Simulation summary

rev-vdW-DF2 gives NHS₂F₆ (P1) a unit-cell volume (10 atoms) of 147.6 Å³.
SevenNet-0 (machine-learned potential) predicts that BaSrZr₂O₆ (Pmm2) has a volume of the unit cell of 151.3 Å³, a number of formula units Z of 1 and a volume per atom of 15.13 Å³.
DFT (LDA) gives AlIn₃P₃Sb (Pm) a unit cell volume of 203.8 Å³ and a number of formula units Z of 1.
DFT-r2SCAN predicts that LaAg₆Si₂ (P4/mmm) has a unit cell volume of 168.7 Å³, a number of formula units Z of 1 and a volume per atom of 18.74 Å³.